Calculated properties

## ScTaRu$_{2}$ (Fm$\bar{3}$m, #225)
DFT-r2SCAN results
bare Drude plasma energy: 2.69 eV
energy of the lowest-lying plasmon: 10.70 eV
solar absorptivity of the opaque material: 45 %
visible light transmittance of a 10 nm film: 19 %
⟨ε$_{2}$^inter⟩ (800–2500 nm): 36

## NbWNi$_{6}$ (Pmm2, #25)
DFT-r2SCAN results
bare Drude plasma energy: 3.29 eV
minimum unscreened ħω_p over polarizations: 2.40 eV
energy of the lowest-lying plasmon: 10.09 eV
solar absorptivity of the opaque material: 40 %
visible light transmittance of a 10 nm film: 11 %
width of the energy range where the principal components of Re ε differ in sign: 0.00 eV

## CoNiRh$_{4}$Ga$_{2}$ (P4/mmm, #123)
DFT-r2SCAN results
bare Drude plasma energy: 4.14 eV
energy of the lowest-lying plasmon: 17.12 eV
solar absorptivity of the opaque material: 42 %
visible light transmittance of a 10 nm film: 15 %
width of the energy range where the principal components of Re ε differ in sign: 0.00 eV
⟨ε$_{2}$^inter⟩ (800–2500 nm): 27

## Co2RhPd (P4/mmm)
DFT-r2SCAN results
bare Drude plasma energy: 6.55 eV
minimum unscreened ħω_p over polarizations: 6.04 eV
localized surface plasmon resonance quality factor −ε$_{1}$/ε$_{2}$ at 633 nm: 0.48
solar absorptivity of the opaque material: 29 %
visible light transmittance of a 10 nm film: 16 %
width of the energy range where the principal components of Re ε differ in sign: 0.00 eV

## Rh$_{2}$FeIn (P4/mmm, #123)
DFT-r2SCAN results
bare Drude plasma energy: 2.86 eV
minimum unscreened ħω_p over polarizations: 2.70 eV
energy of the lowest-lying plasmon: 16.65 eV
solar absorptivity of the opaque material: 42 %
visible light transmittance of a 10 nm film: 14 %
width of the energy range where the principal components of Re ε differ in sign: 0.00 eV

## Ta$_{3}$Cr (P4/mmm, #123)
DFT-r2SCAN results
bare Drude plasma energy: 6.53 eV
minimum unscreened ħω_p over polarizations: 4.91 eV
energy of the lowest-lying plasmon: 21.99 eV
localized surface plasmon resonance quality factor −ε$_{1}$/ε$_{2}$ at 633 nm: 0.04
solar absorptivity of the opaque material: 37 %
visible light transmittance of a 10 nm film: 23 %

## Sc$_{2}$Mg$_{2}$Ag$_{2}$CdTl (P$\bar{4}$m2, #115)
DFT-r2SCAN results
bare Drude plasma energy: 4.48 eV
minimum unscreened ħω_p over polarizations: 4.33 eV
energy of the lowest-lying plasmon: 11.44 eV
localized surface plasmon resonance quality factor −ε$_{1}$/ε$_{2}$ at 633 nm: 0.22
solar absorptivity of the opaque material: 42 %
visible light transmittance of a 10 nm film: 40 %

## LaY$_{2}$ScS$_{4}$ (P2/m, #10)
DFT-r2SCAN results
bare Drude plasma energy: 5.76 eV
minimum unscreened ħω_p over polarizations: 5.60 eV
energy of the lowest-lying plasmon: 2.89 eV
width of the transparent region above the plasmon frequency: 0.00 eV
localized surface plasmon resonance quality factor −ε$_{1}$/ε$_{2}$ at 633 nm: 2.4
solar absorptivity of the opaque material: 30 %

## BaAgAlSn$_{2}$ (I$\bar{4}$m2, #119)
DFT-r2SCAN results
bare Drude plasma energy: 2.90 eV
minimum unscreened ħω_p over polarizations: 2.40 eV
energy of the lowest-lying plasmon: 11.64 eV
solar absorptivity of the opaque material: 44 %
visible light transmittance of a 10 nm film: 19 %
width of the energy range where the principal components of Re ε differ in sign: 0.00 eV

## TiNb$_{3}$In (C2/m, #12)
DFT-r2SCAN results
bare Drude plasma energy: 2.99 eV
minimum unscreened ħω_p over polarizations: 2.78 eV
energy of the lowest-lying plasmon: 18.32 eV
localized surface plasmon resonance quality factor −ε$_{1}$/ε$_{2}$ at 633 nm: 0.04
solar absorptivity of the opaque material: 38 %
visible light transmittance of a 10 nm film: 18 %

## LaMg$_{2}$GeSi (I4mm, #107)
DFT-r2SCAN results
bare Drude plasma energy: 4.68 eV
minimum unscreened ħω_p over polarizations: 3.28 eV
energy of the lowest-lying plasmon: 13.61 eV
solar absorptivity of the opaque material: 46 %
visible light transmittance of a 10 nm film: 24 %
width of the energy range where the principal components of Re ε differ in sign: 0.11 eV

## MnAu$_{5}$Zn$_{4}$ (P4/mmm, #123)
DFT-r2SCAN results
bare Drude plasma energy: 7.98 eV
minimum unscreened ħω_p over polarizations: 7.22 eV
localized surface plasmon resonance quality factor −ε$_{1}$/ε$_{2}$ at 633 nm: 1.4
solar absorptivity of the opaque material: 20 %
visible light transmittance of a 10 nm film: 33 %
width of the energy range where the principal components of Re ε differ in sign: 0.00 eV

## Ta$_{14}$WRu (Cmmm, #65)
DFT-r2SCAN results
bare Drude plasma energy: 5.76 eV
minimum unscreened ħω_p over polarizations: 4.28 eV
energy of the lowest-lying plasmon: 22.48 eV
localized surface plasmon resonance quality factor −ε$_{1}$/ε$_{2}$ at 633 nm: 0.16
solar absorptivity of the opaque material: 35 %
visible light transmittance of a 10 nm film: 25 %

## La8Si5Bi (I-4)
DFT-r2SCAN results
bare Drude plasma energy: 1.34 eV
minimum unscreened ħω_p over polarizations: 0.95 eV
energy of the lowest-lying plasmon: 12.97 eV
solar absorptivity of the opaque material: 53 %
visible light transmittance of a 10 nm film: 30 %
width of the energy range where the principal components of Re ε differ in sign: 0.00 eV